Simulation summary

* BaHgZn₂ in No. 160: r²SCAN (remark: doubtful) cell volume (hexagonal axes) 318.8 Å³, number of formula units Z 3, volume per atom 26.57 Å³